DFT results

crystal & space group & theory & remark & result \\
\hline
Mg₇Si₄O₁₆H₂ & C2 & MS2 & - & conventional cell volume (Z = 2) 537.1 Å³ \\
Ir₂Ti & Pnma & MACE-MPA-0 (machine-learned potential) & - & conventional cell volume (12 atoms) 176.4 Å³ \\
Sn₄LiNaAs₄ & P2/m & DFT-PBE & - & conventional cell volume (10 atoms) 256.2 Å³ \\
PtMo₂Nb & Ama2 & MACE-MPA-0 (machine-learned potential) & - & conventional cell volume (Z = 4) 261.3 Å³; volume per atom 16.33 Å³ \\
Sn₂AuAg & R3m & DFT-r2SCAN & - & conventional cell volume (hexagonal axes, 12 atoms) 283.3 Å³ \\
Ba₅P & P4/mmm & DFT-r2SCAN & - & conventional cell volume (6 atoms) 317.4 Å³ \\
Pt₅Yb & Cm & DFT-r2SCAN & - & conventional cell volume 204.8 Å³; number of formula units Z 2; volume per atom 17.07 Å³ \\
Zn₂CdMg₂O₅ & R3m & PET-OMAD-S (machine-learned potential) & - & conventional cell volume (hexagonal axes) 379.4 Å³; number of formula units Z 3 \\
CuAl & Pm-3m & DFT-r2SCAN & - & conventional cell volume 25.84 Å³; number of formula units Z 1 \\
ZnNiS₄ & P2₁/c & MACE-MPA-0 (machine-learned potential) & - & conventional cell volume 197.1 Å³; number of atoms in the cell 12 \\
CaCu5-type Cu₅Y & P6/mmm & DFT-r2SCAN & - & conventional cell volume 87.63 Å³; number of atoms in the cell 6; volume per atom 14.61 Å³ \\
Co₂Al & Fd3̄m & DFT-PBEsol & - & conventional cell volume 280.4 Å³; number of atoms in the cell 24 \\
PtIrMoW & Pmm2 & DFT-PBEsol & - & conventional cell volume 59.07 Å³; number of atoms in the cell 4; volume per atom 14.77 Å³ \\
NiAl₃Zr₂ & R3̄m & rVV10 & - & conventional cell volume (hexagonal axes) 302.0 Å³; number of atoms in the cell 18 \\
Cd₂SSe & P4/mmm & optB88-vdW & - & conventional cell volume (4 atoms) 90.57 Å³ \\
Ni₃PdRu₃Fe₇ & P4mm & DFT-PBEsol & doubtful & conventional cell volume (Z = 1) 163.4 Å³ \\
Br3F5 & Cm & r²SCAN+rVV10 & - & conventional cell volume (16 atoms) 283.0 Å³ \\
OsMgLaO₆ & P312 & DFT-r2SCAN & - & conventional cell volume (Z = 1) 120.1 Å³ \\
MgZnGeS4 & Imma & DFT (LDA) & - & conventional cell volume 531.4 Å³; number of atoms in the cell 28 \\
PbSnSr₆NF & F4̄3m & DFT-PBEsol & - & conventional cell volume 1110 Å³; number of atoms in the cell 40 \\
Zr3Ni4SiGe3 & Imm2 & MACE-MPA-0 (machine-learned potential) & - & conventional cell volume (Z = 2) 331.6 Å³ \\
PaScBa₂O₆ & Fm3̄m & DFT-PBE & - & conventional cell volume (Z = 4) 638.0 Å³ \\
IrHfLiGe & F4̄3m & DFT (LDA) & - & conventional cell volume 231.6 Å³; number of formula units Z 4 \\
calcium indium sulfide & I422 & DFT-PBEsol & - & conventional cell volume 330.6 Å³; number of formula units Z 2; volume per atom 23.62 Å³ \\